DFT results

At the r²SCAN level, Fe5Ta4Hf (#123) shows a number of 5d electrons per hafnium atom in filled states of 3.2, a barycentre of the filled part of the Hf 5d band referenced to the Fermi energy of -2.43 eV, a number of 5d electrons per tantalum atom in filled states of 4.0, a barycentre of the filled part of the Ta 5d band referenced to the Fermi energy of -2.81 eV, a number of 3d electrons per iron atom in filled states of 6.9 and a barycentre of the filled part of the Fe 3d band referenced to the Fermi energy of -2.05 eV. According to r²SCAN, Mg5Sc4 (#139) has a number of 3d electrons per scandium atom in filled states of 2.1 and a barycentre of the filled part of the Sc 3d band referenced to the Fermi energy of -0.86 eV. At the r2SCAN+rVV10 level, CdMg2Se3 (#9) shows a centroid of the Mg-projected phonon DOS of 251 cm^-1, a centroid of the Cd-projected phonon DOS of 100 cm^-1 and a centroid of the Se-projected phonon DOS of 140 cm^-1. According to r2SCAN+rVV10, an isolated Co impurity in ordered InSb0.125As0.875 (#216) (remark: it replaces In) has an enthalpy of solution at saturation of 1.39 eV, a volume change of -20.7 Å³ per solute atom and a solute magnetic moment of 2.0 μB. According to SevenNet-0 (machine-learned potential), GaIn2Ag3Te6 (#5) has a heat of formation of -0.31 eV per atom. At the r2SCAN+rVV10 level, Sr4As2N (#139) shows a bare Drude plasma energy of 2.19 eV, a lowest of the three principal unscreened plasma energies of 1.38 eV, a lowest plasmon frequency of 1.22 eV, a width of the transparency window above the plasmon of 0.00 eV, an opaque-surface solar absorptance α_sol of 73 % and a daylight transmission at 10 nm thickness of 84 %. According to HSE, Li2SrI4 (C2/m) has a calculated Eg^dir of 5.08 eV, a calculated electronic band gap Eg with SOC included of 4.76 eV and a calculated min. direct gap (incl. SOC) of 4.80 eV. At the r2SCAN+rVV10 with HSE06 band edges level, Sb_S in La3SbS6 (#36) (Wyckoff site 8b, x = 0.16, y = 0.24, z = 0.78) (remark: further charges may be stable) shows a (+/−) defect level above the top of the valence band of 1.04 eV and a (+/−) defect level below the bottom of the conduction band of 0.95 eV. According to r²SCAN, Li6S2Se (I4/mmm) (-0.75% biaxial strain in the (001) plane) has a lowest optical-branch frequency at the BZ center (negative for an imaginary mode) of 122.9 cm^-1, an average high-frequency dielectric constant of 3.769, a static refractive index n(0) averaged over directions of 1.942 and a signed birefringence (nε − nω) of 0.003. At the r²SCAN level, FeSr3N3 (#176) shows a net magnetic moment μ of 0.00 Bohr magnetons per atom. At the MS2 level, YRbS2 (#164) shows a calculated Eg^dir of 3.241 eV. According to r²SCAN, PbCuLa (#194) has an average interband ε₂ between 800 and 2500 nm of 27. At the HSE level, SnFe2La (#194) shows an electronic density of states near the Fermi level (within about 0.2 eV) of 0.354 states/eV per atom, a spin polarization near the Fermi level of -37.29 % and a max. atomic spin moment ms of 2.827 μB. At the r2SCAN+rVV10 shifted to the HSE06 gap level, AlCsP2Se2S5 (#5) shows a photon energy hν at the 1 per micron onset of direct absorption of 3.06 eV, a calculated absorption edge offset above Eg of 0.01 eV, a photon energy hν at the 10 per micron onset of direct absorption of 3.37 eV, a 589 nm absorption coefficient due to k-conserving transitions of 0.00 per μm and an ideal solar cell efficiency for a 0.5 μm thick absorber with direct absorption only of 3.7 %. At the r2SCAN with HSE06's shift level, HZO glass (Zr:Hf = 65:35) (remark: a learned potential made the glass) shows a calculated Tauc gap energy ET of 5.103 eV and a n (λ = 633 nm) of 2.165. According to MACE-MPA-0 (machine-learned potential), PdTiSi (#189) has a C44 of 105.3 GPa, a Poisson's ratio from the Hill-averaged bulk and shear moduli of 0.303, a longitudinal wave speed cL in a polycrystal of 5.976 km s⁻¹, a transverse elastic wave velocity in the polycrystal of 3.176 km s⁻¹ and a Debye temperature from elastic constants of 429.9 K. At the r2SCAN with HSE06 band edges level, H_i in Ca3Ge4 (#176) (optimal growth conditions for forming the defect) (remark: further charges may be stable) shows a defect formation energy ΔHD,q (q = +1, EF = EV) of 0.63 eV, a defect formation energy ΔHD,q (q = 0, EF = EV) of 1.07 eV and a defect formation energy ΔHD,q (q = -1, EF = EV) of 1.50 eV. At the DFT-LDA level, the (001) Hf7Li8N12 surface (#12) shows a surface ionization energy of 2.46 eV. At the r²SCAN level, the (11-20) MnLaSbO6 surface (#149) (d_slab = 7.7 Å) shows an E_surf of 1.44 J m-2. According to PET-OMat-S (machine-learned potential), PtCr5 (#65) has a lowest optical-branch frequency at the BZ center (negative for an imaginary mode) of 59.09 cm^-1. At the PBEsol+DMFT at 600 K with a fixed double counting, paramagnetic level, Hf4NbC5 (R-3m) shows an Eg (DMFT, paramagnetic) of 0.0 eV, a mass renormalisation factor within DMFT of 1.03, a γ_DMFT per f.u. of 6.1 mJ/(mol K²), a largest equal-time local moment ⟨m_z²⟩^(1/2) from dynamical mean-field theory (DMFT) of 1.65 μB and a maximum persistent local magnetic moment along one axis in the paramagnetic state (DMFT) of 0.06 μB. According to mBEEF, ordered Sn0.25Si0.75 (#187) (uniaxial strain ε = +0.5% along [0001]) has a volume of 23.4 Å³/atom. At the PBEsol+DMFT level, Al3FeZr3Si2 (#189) shows a largest lasting magnetic moment of any d shell in the paramagnetic regime of 0.309 μB, a max. instantaneous d moment of 1.731 μB and a quasiparticle mass renormalisation of 1.119. At the r²SCAN level, the (100) surface of Zr2TiPd4As4 (Pm) (ending in half a plane of Ti over Pd) shows an avg. surface energy γs of 1.09 J m-2 and an average isotropic surface stress (positive = tensile) of -0.7 N/m. According to r²SCAN, Ag3Sr6N (#14) has a PDOS(EF) of strontium 4d orbitals per eV per atom of Sr of 0.48, a PDOS(EF) of silver 4d orbitals per eV per atom of Ag of 0.014 and a PDOS(EF) of nitrogen 2p orbitals per eV per atom of N of 0.15. At the GGA-PBEsol level, MoSnS4 (I-4) shows a lowest optical-branch frequency at the BZ center (negative for an imaginary mode) of 18.18 cm^-1. According to r2SCAN+rVV10, FeBiBa2Se5 (#62) has an EFG Vzz (Ba) of -1.93 ×10²¹ V/m², an asymmetry parameter of the electric field gradient at Ba of 0.80, a size of the Ba NMR quadrupolar coupling CQ of 11.0 MHz, a highest Ba NQR frequency of 6.07 MHz, an EFG Vzz (Bi) of -34.9 ×10²¹ V/m² and an asymmetry parameter of the electric field gradient at Bi of 0.15. According to r²SCAN, Co2Yb3H12 (#164) has an imaginary part of the interband dielectric function at 3 eV of 1.8 and an imaginary part of the interband dielectric function at 5 eV of 7.0. According to r2SCAN+rVV10, Ta-Ga-Ti-O glass (cation ratio Ta:Ga:Ti = 38:37:25) (remark: a learned potential made the glass) has a mass density (ρ) of 5.96 g/cc. At the r²SCAN level, CuAl2Cr3S8 (R3m) shows a net magnetic moment μ of 0.00 Bohr magnetons per atom. According to r2SCAN+rVV10, ZnMn3Te4 (P-43m) has a volume of 30.2 Å³/atom. According to r²SCAN, AgPt2Pd (#166) has a Drude plasma frequency of 6.39 eV, a Fermi velocity vF (rms) of 5.26 ×10⁵ m/s, a ρλ of 7.41 ×10⁻¹⁶ Ω m², a ħω_p,min of 3.94 eV, a maximum Drude plasma frequency of 7.32 eV and a ρλ product along the best axis of 5.81 ×10⁻¹⁶ Ω m².